Simulation summary

formula & space group & method & remark & result \\
\hline
Cs3KLi2P2 & Pm & PBEsol & - & polycrystalline shear modulus in the Voigt-Reuss-Hill approximation 6.09 GPa; E$_{Hill}$ 16.27 GPa; VRH Poisson's ratio 0.335; polycrystalline longitudinal elastic wave velocity v$_{l}$ 2.728 km s⁻¹; transverse acoustic velocity v$_{T}$ in polycrystalline form 1.358 km s⁻¹ \\
orthorhombic ordered ZnS$_{0.4}$Te$_{0.6}$ & Imm2, No. 44 & PET-MAD-S 1.6 (machine-learned potential) & - & polycrystalline shear modulus in the Voigt-Reuss-Hill approximation 27.71 GPa; E$_{Hill}$ 71.20 GPa; largest normal-mode wavenumber at the simulation cell's Brillouin-zone center 299.6 1/cm; VRH Poisson's ratio 0.285; polycrystalline longitudinal elastic wave velocity v$_{l}$ 4.202 km s⁻¹; transverse acoustic velocity v$_{T}$ in polycrystalline form 2.306 km s⁻¹ \\
cubic AlCoMnTa & F$\bar{4}$3m, No. 216 & GAM & - & polycrystalline shear modulus in the Voigt-Reuss-Hill approximation 136.4 GPa; E$_{Hill}$ 335.4 GPa; elastic constant C$_{11}$ 369.5 GPa; elastic constant C$_{12}$ 125.0 GPa; elastic constant C$_{44}$ 146.8 GPa; VRH Poisson's ratio 0.229 \\
trigonal Al$_{4}$As$_{5}$In$_{2}$P & P3m1, No. 156 & PBEsol & - & polycrystalline shear modulus in the Voigt-Reuss-Hill approximation 34.01 GPa; E$_{Hill}$ 87.49 GPa; elastic constant C$_{11}$ 117.2 GPa; elastic constant C$_{12}$ 48.42 GPa; elastic constant C$_{13}$ 36.05 GPa \\
D022 tantalum trialuminide & - & MACE-MPA-0 (machine-learned potential) & - & polycrystalline shear modulus in the Voigt-Reuss-Hill approximation 115.2 GPa; E$_{Hill}$ 279.0 GPa; elastic constant C$_{11}$ 252.9 GPa; elastic constant C$_{12}$ 154.5 GPa; elastic constant C$_{13}$ 71.29 GPa; elastic constant C$_{33}$ 347.6 GPa \\
orthorhombic ordered TiTa$_{0.5}$Nb$_{0.5}$O$_{4}$ & Immm, No. 71 & SevenNet-0 (machine-learned potential) & - & polycrystalline shear modulus in the Voigt-Reuss-Hill approximation 73.65 GPa; E$_{Hill}$ 197.5 GPa; VRH Poisson's ratio 0.341; polycrystalline longitudinal elastic wave velocity v$_{l}$ 7.127 km s⁻¹; transverse acoustic velocity v$_{T}$ in polycrystalline form 3.504 km s⁻¹; elastic Debye temperature θ$_{D}$ 519.3 K \\
cubic SSnSr$_{3}$ & Pm$\bar{3}$m, No. 221 & PBEsol & - & polycrystalline shear modulus in the Voigt-Reuss-Hill approximation 24.16 GPa; E$_{Hill}$ 58.92 GPa; elastic constant C$_{11}$ 90.53 GPa; elastic constant C$_{12}$ 7.21 GPa; elastic constant C$_{44}$ 16.50 GPa; VRH Poisson's ratio 0.219 \\
cubic Mn$_{8}$N & Fm$\bar{3}$m, No. 225 & PET-OMat-S (machine-learned potential) & - & polycrystalline shear modulus in the Voigt-Reuss-Hill approximation 100.5 GPa; E$_{Hill}$ 243.7 GPa; elastic constant C$_{11}$ 242.5 GPa; elastic constant C$_{12}$ 90.72 GPa; elastic constant C$_{44}$ 121.2 GPa; VRH Poisson's ratio 0.213 \\
Ta2VN3 & Ima2 & PET-OMat-S (machine-learned potential) & - & polycrystalline shear modulus in the Voigt-Reuss-Hill approximation 159.2 GPa; E$_{Hill}$ 405.5 GPa; VRH Poisson's ratio 0.273; polycrystalline longitudinal elastic wave velocity v$_{l}$ 6.624 km s⁻¹; transverse acoustic velocity v$_{T}$ in polycrystalline form 3.700 km s⁻¹; elastic Debye temperature θ$_{D}$ 554.4 K \\
ZnCd3SSe2Te & P1 & PET-OMat-S (machine-learned potential) & - & polycrystalline shear modulus in the Voigt-Reuss-Hill approximation 17.58 GPa; E$_{Hill}$ 46.76 GPa; largest normal-mode wavenumber at the simulation cell's Brillouin-zone center 258.1 1/cm; E$_{mix}$ (ref. Zn$_{4}$SSe$_{2}$Te and Cd$_{4}$SSe$_{2}$Te, both I$\bar{4}$) 4.332 meV per atom; VRH Poisson's ratio 0.330; polycrystalline longitudinal elastic wave velocity v$_{l}$ 3.647 km s⁻¹ \\
rhombohedral KLaS$_{2}$ (potassium lanthanum sulfide) & R$\bar{3}$m, No. 166 & CHGNet 0.3.0 (machine-learned potential) & - & polycrystalline shear modulus in the Voigt-Reuss-Hill approximation 12.87 GPa; E$_{Hill}$ 34.40 GPa; elastic constant C$_{11}$ 56.25 GPa; elastic constant C$_{12}$ 27.41 GPa; elastic constant C$_{13}$ 26.23 GPa; elastic constant C$_{33}$ 45.38 GPa \\
Ag4I3Cl & Pm-3m & GFN1-xTB (tight binding) & - & polycrystalline shear modulus in the Voigt-Reuss-Hill approximation 14.69 GPa; E$_{Hill}$ 40.48 GPa; largest normal-mode wavenumber at the simulation cell's Brillouin-zone center 127.2 1/cm; VRH Poisson's ratio 0.378; polycrystalline longitudinal elastic wave velocity v$_{l}$ 3.414 km s⁻¹; transverse acoustic velocity v$_{T}$ in polycrystalline form 1.514 km s⁻¹ \\
orthorhombic CuSr$_{2}$ & Pnnm, No. 58 & MACE-MPA-0 (machine-learned potential) & - & polycrystalline shear modulus in the Voigt-Reuss-Hill approximation 9.25 GPa; E$_{Hill}$ 23.82 GPa; VRH Poisson's ratio 0.287; polycrystalline longitudinal elastic wave velocity v$_{l}$ 3.085 km s⁻¹; transverse acoustic velocity v$_{T}$ in polycrystalline form 1.685 km s⁻¹; elastic Debye temperature θ$_{D}$ 162.8 K \\
tetragonal Cu$_{3}$O$_{4}$Sr & P4/mmm, No. 123 & MACE-MPA-0 (machine-learned potential) & - & polycrystalline shear modulus in the Voigt-Reuss-Hill approximation 33.45 GPa; E$_{Hill}$ 87.67 GPa; elastic constant C$_{11}$ 277.8 GPa; elastic constant C$_{12}$ 107.2 GPa; elastic constant C$_{13}$ 24.44 GPa; elastic constant C$_{33}$ 56.66 GPa \\
tetragonal Co$_{2}$Ge$_{2}$Nb & P4/mbm, No. 127 & PBEsol & - & polycrystalline shear modulus in the Voigt-Reuss-Hill approximation 85.81 GPa; E$_{Hill}$ 226.0 GPa; elastic constant C$_{11}$ 356.4 GPa; elastic constant C$_{12}$ 172.4 GPa; elastic constant C$_{13}$ 99.34 GPa; elastic constant C$_{33}$ 397.1 GPa \\
NaPtTl2F6 & I4/mmm & SevenNet-0 (machine-learned potential) & doubtful & polycrystalline shear modulus in the Voigt-Reuss-Hill approximation 14.68 GPa; E$_{Hill}$ 38.90 GPa; VRH Poisson's ratio 0.325; polycrystalline longitudinal elastic wave velocity v$_{l}$ 2.777 km s⁻¹; transverse acoustic velocity v$_{T}$ in polycrystalline form 1.414 km s⁻¹; elastic Debye temperature θ$_{D}$ 184.4 K \\